formula & symmetry & theory & result \\
\hline
cubic perovskite CsCaCl$_{3}$ & Pm$\bar{3}$m & HSE06 & unit-cell volume (5 atoms) 161.1 Å³; volume per atom 32.22 Å³ \\
Ti$_{2}$TaPb & P4/mmm & r2SCAN & cell volume 74.68 Å³; number of atoms in the cell 4 \\
Ag$_{4}$Pt$_{2}$InAl & P$\bar{6}$m2 & r2SCAN & volume of the unit cell 146.2 Å³; number of atoms in the cell 8; volume per atom 18.28 Å³ \\
CoNi4Si10 & R-3m & GFN1-xTB (tight binding) & unit cell volume (hexagonal axes, Z = 3) 658.0 Å³ \\
hexagonal Na3P & P63/mmc & r2SCAN & unit-cell volume 184.6 Å³; number of atoms in the cell 8 \\
Na$_{7}$Sr$_{8}$Mn$_{8}$CuH$_{48}$ & Imm2 & r2SCAN & unit cell volume (144 atoms) 1623 Å³; volume per atom 11.27 Å³ \\
Mg$_{4}$Pt$_{2}$PdAg & R$\bar{3}$m & SOGGA11 & volume of the unit cell (hexagonal axes, Z = 3) 400.1 Å³ \\
Co$_{5}$Cu$_{3}$ & R$\bar{3}$m & PBEsol & unit cell volume (hexagonal axes) 257.7 Å³; number of formula units Z 3 \\
Cd5S4Se & Imm2 & PET-OMat-S (machine-learned potential) & unit cell volume 537.1 Å³; number of formula units Z 2 \\
ScWO$_{3}$F$_{3}$ & R3 & r2SCAN & conventional cell volume (hexagonal axes, Z = 3) 359.8 Å³ \\
Pb2HfZrO6 & R3 & optB88-vdW & conventional cell volume (hexagonal axes) 485.2 Å³; number of formula units Z 3 \\
Ta$_{3}$VO$_{10}$ & Pm & PET-OMat-S+D3(BJ) (machine-learned potential) & cell volume (14 atoms) 190.2 Å³; volume per atom 13.58 Å³ \\
ScIrAl & Cmcm & r2SCAN & cell volume 205.9 Å³; number of formula units Z 4 \\
CeSI & Pbca & PBEsol & volume of the unit cell (Z = 8) 694.1 Å³; volume per atom 28.92 Å³ \\
Sr2AuCuAs2 & P-6m2 & TM & unit cell volume 138.2 Å³; number of formula units Z 1; volume per atom 23.03 Å³ \\
Al$_{8}$C$_{3}$N$_{4}$ & R$\bar{3}$m & HSE06 & volume of the unit cell (hexagonal axes) 493.7 Å³; number of formula units Z 3 \\
BaMg$_{2}$AgSi & I4mm & optPBE-vdW & unit cell volume 255.0 Å³; number of formula units Z 2 \\
CsCuO$_{2}$ & R$\bar{3}$ & r2SCAN+U & volume of the unit cell (hexagonal axes, Z = 18) 1460 Å³ \\
Sn$_{2}$P$_{2}$S$_{6}$ & Pc & r2SCAN & unit cell volume 493.6 Å³; number of formula units Z 2 \\
HfTiNi2Si2 & Cm & SevenNet-l3i5 (machine-learned potential) & unit cell volume 181.9 Å³; number of formula units Z 2 \\
SnGe$_{9}$ & Imm2 & PBEsol & unit cell volume 480.5 Å³; number of formula units Z 2 \\
Mg$_{5}$Ir$_{2}$Cu & Pbam & r2SCAN & conventional cell volume 255.7 Å³; number of formula units Z 2; volume per atom 15.98 Å³ \\
Ca3Cu4Si2 & C2/m & PET-OMat-S (machine-learned potential) & volume of the unit cell (18 atoms) 352.4 Å³; volume per atom 19.58 Å³ \\
AuCu$_{4}$Mg$_{2}$Zn$_{2}$ & Imm2 & HSE06 & conventional cell volume (18 atoms) 263.4 Å³; volume per atom 14.63 Å³ \\
Sn$_{3}$SiGe$_{4}$ & Amm2 & MACE-MPA-0 (machine-learned potential) & unit cell volume (16 atoms) 357.4 Å³; volume per atom 22.34 Å³ \\
Hf$_{4}$CN$_{3}$ & Pm$\bar{3}$m & SevenNet-l3i5 (machine-learned potential) & cell volume V 95.03 Å³; number of formula units Z 1; volume per atom 11.88 Å³ \\
LaOH & F-43m & vdW-DF3-opt1 & unit cell volume (Z = 4) 179.9 Å³ \\
C$_{3}$H$_{7}$MnNO$_{7}$ & P2$_{1}$2$_{1}$2$_{1}$ & r2SCAN+U+rVV10 & cell volume 784.3 Å³; number of atoms in the cell 76 \\
GaB$_{4}$P$_{4}$Sb & Imm2 & HSE12s & unit cell volume (20 atoms) 285.4 Å³ \\
Cs$_{3}$Pa$_{2}$Se$_{5}$F$_{2}$ & I4/mmm & r2SCAN+rVV10 & conventional cell volume 809.3 Å³; number of formula units Z 2 \\
VReCl$_{6}$ & P31m & r2SCAN+U & unit-cell volume (Z = 1) 209.4 Å³ \\
Ag3Cl2F & I4/mmm & r2SCAN & cell volume 231.1 Å³; number of atoms in the cell 12 \\